First-principles data

B2 Mn1 O4 (C2/c), start: HSE06; DFT (HSE06); bandgap of the HSE06 calculation used as input to G0W0: 5.86 eV